Computed values

[SCAN] rhombohedral LiLuS2 (lithium lutetium sulfide) (R-3m, #166), ε_biax = -1.5% in the (0001) plane: hole mass (harmonic mean over directions) = 0.618 m_e
[TASK] Ba3CaS4 (P4/mmm) (remark: doubtful): hole mass (harmonic mean over directions) = 0.685 m_e
[r2SCAN+SOC] rhombohedral YGaN2 (yttrium gallium nitride) (R3m, #160) (remark: doubtful): hole mass (harmonic mean over directions) = 1.774 m_e
[rev-vdW-DF2] monoclinic HgLi2SiS2Se2 (C2, #5) (remark: doubtful): hole mass (harmonic mean over directions) = 1.330 m_e
[DFT-PBEsol] Hf3ZrO8 (I-42m), +1% biaxial strain in the (001) plane (remark: doubtful): hole mass (harmonic mean over directions) = 1.531 m_e
[DFT-PBEsol] trigonal Al3InP2Sb2 (P3m1, #156) (remark: doubtful: the gap is so narrow that the bands may be inverted): hole mass (harmonic mean over directions) = 0.233 m_e
[hybrid DFT (HSE06)] triclinic MnSnF6 (manganese tin fluoride) (P-1, #2) (remark: doubtful): hole mass (harmonic mean over directions) = 2.062 m_e
[vdW-DF3-opt1] RbIF2 (P63/mmc): hole mass (harmonic mean over directions) = 1.346 m_e